When CoPd$_{5}$ in Cmmm is calculated with PET-OMat-S (machine-learned potential), the bulk modulus K is 155 GPa.
We ran r2SCAN and r2SCAN+rVV10 on defect chalcopyrite cadmium selenogallate (remark: signs depend on the cell's orientation) and found that its Pockels tensor component r$_{41}$ (electronic part) is 3.07 pm/V, its Pockels tensor component r$_{63}$ (electronic part) is 3.09 pm/V, its Pockels tensor component r$_{13}$ (electronic part) is 0.66 pm/V and its Pockels tensor component r$_{51}$ (electronic part) is 0.65 pm/V.
We ran DFT (r2SCAN) on Sc$_{2}$Mn$_{2}$Sn$_{2}$C in C2/m and found that its C$_{11}$ is 109 GPa, its C$_{12}$ is 52.0 GPa, its C$_{13}$ is 40.8 GPa, its C$_{22}$ is 153 GPa, its C$_{23}$ is 64.4 GPa and its C$_{33}$ is 157 GPa.
We ran AM05 on InSbO$_{3}$ in R3m and found that its average volume per atom is 15.8 Å3/atom.
When RbLiUCl$_{6}$ in P$\bar{3}$1c is calculated with r2SCAN+U, the energy above the ground-state hull is 4 meV/atom and the density ρ is 3.10 g/cm^3.
We ran DFT (r2SCAN) on sodium hexafluorostannate(IV) in P4$_{2}$/mnm and found that its electron polaron coupling constant α is 4.47, its electron polaron binding energy E$_{p}$ is 212 meV, its conduction-band polaron mass is 2.1 m₀, its dimensionless Fröhlich hole–phonon coupling constant is 12.9 and its average ħω_LO is 44 meV.
When CoTiWO$_{6}$ in P$\bar{3}$1c is calculated with r2SCAN+U shifted to the HSE06 gap, the ordinary index n$_{o}$ at 589 nm (E ⊥ c) is 2.54 and the index of refraction along c at a wavelength of 589 nm is 2.32.
When Sr2SmSbO6 in P21/c is calculated with DFT (r2SCAN), the C$_{46}$ is 7.8 GPa.
When TiAg in Pmma ((010) biaxial strain, ε = +1.2%) is calculated with DFT (PBEsol), the minimum optical phonon frequency ω$_{min}$ at the Γ point (imaginary modes negative) is 85.72 cm^-1.
We ran DFT (r2SCAN) on MgMnVS4 in Imm2 (at 600 K) and found that its ω at 50% κ$_{ph}$ accumulation is 51 cm^-1 and its ω at 90% κ$_{ph}$ accumulation is 135 cm^-1.
We ran DFT (r2SCAN) on Ru$_{5}$GaAl$_{6}$ in Immm and found that its principal EFG component V$_{zz}$ at the Ga site is 6.76 ×10²¹ V/m², its asymmetry parameter of the electric field gradient at Ga is 0.63, its magnitude of e²qQ/h at the Ga site is 27.9 MHz and its Ga NQR frequency ν$_{NQR}$ (highest line) is 14.9 MHz.
When Sc$_{6}$NiSn$_{2}$ in P$\bar{6}$2m is calculated with DFT (r2SCAN), the Curie temperature is 384 K, the T$_{MFA}$ is 492 K, the Curie–Weiss temperature is 492 K and the width of the magnon spectrum is 276 meV.
We ran DFT (r2SCAN) on CaAg$_{2}$GeS$_{4}$ in I$\bar{4}$2m and found that its hole effective mass in the ab plane is 0.31 m₀ and its hole mass parallel to the c-axis is 1.7 m₀.
When Al14Si3N18 in P3m1 is calculated with DFT (r2SCAN), the shear modulus μ is 127 GPa and the modulus of elasticity is 315 GPa.
We ran r2SCAN with spin–orbit coupling on holes in tetragonal thallium monoselenide (remark: The undoped crystal's own electrons and holes change the coefficient by 10 μV/K or more up to 10¹⁸ per cm³ at 300 K, up to 10¹⁹ at 600 K and up to 10²⁰ at 900 K, and the second set's often at heavier doping and lower temperature too. Those values, of which some even have their sign reversed, hang on the gap, and on giving electrons and holes the same relaxation time. r2SCAN usually makes a gap too narrow. HSE06 gives these bands a gap of 0.44 eV) and found that its 900 K Seebeck coefficient when doped to 1e+18 carriers per cubic centimeter is -103 μV/K, its 900 K Seebeck coefficient when doped to 1e+19 carriers per cubic centimeter is -63 μV/K and its 900 K Seebeck coefficient when doped to 1e+20 carriers per cubic centimeter is 122 μV/K.
We ran hybrid DFT (HSE06) on Cr$_{5}$Ta in P6/mmm and found that its average volume per atom is 12.8 Å3/atom.